Computed values

Task: estimate the PBEsol+DMFT result for ZrV2Ga4 (I4/mmm).
Answer: electronic heat capacity coefficient γ 6.377 mJ/(mol K²)

Q: What does DFT (r2SCAN) give for amorphous Cu64La23Al13 (remark: a learned potential made the glass)?
A: The vibrational entropy at 300 K is 4.74 k_B per atom and the zero-point energy is 25.7 meV/atom.

Task: estimate the DFT (r2SCAN) result for Hf2VAl3 (R-3m).
Answer: energy above hull 0.0 meV/atom, cohesive energy 5.18 eV/atom, states at Fermi level 0.26 per eV per atom, unenhanced Sommerfeld coefficient 3.66 mJ/(mol K²), density 7.80 g/cm³ and formation energy with spin-orbit coupling -0.487 eV/atom

Q: What does PBEsol+DMFT give for Zr2TiGa2 (P4/mbm)?
A: The electronic heat capacity coefficient γ is 24.345 mJ/(mol K²).

Q: What does DFT (r2SCAN) give for Ga12Al6Sn (R-3m)?
A: The energy above hull is 85 meV/atom, the cohesive energy is 3.01 eV/atom, the states at Fermi level is 0.33 per eV per atom, the unenhanced Sommerfeld coefficient is 15.0 mJ/(mol K²), the density is 5.24 g/cm³ and the formation energy with spin-orbit coupling is 0.085 eV/atom.

Task: estimate the DFT (r2SCAN) result for Sr11Al4Sn3 (Fm-3m).
Answer: energy above hull 11 meV/atom, cohesive energy 2.92 eV/atom, states at Fermi level 0.23 per eV per atom, unenhanced Sommerfeld coefficient 9.9 mJ/(mol K²), density 3.60 g/cm³ and formation energy with spin-orbit coupling -0.483 eV/atom

Q: What does DFT (r2SCAN) give for Ba2Pd4AgGe3 (P-4m2)?
A: The energy above hull is 63 meV/atom, the cohesive energy is 4.10 eV/atom, the states at Fermi level is 0.50 per eV per atom, the unenhanced Sommerfeld coefficient is 11.7 mJ/(mol K²) and the density is 7.96 g/cm³.

Q: What does PBEsol+DMFT give for ZrPdGa (P63/mmc)?
A: The electronic heat capacity coefficient γ is 3.897 mJ/(mol K²).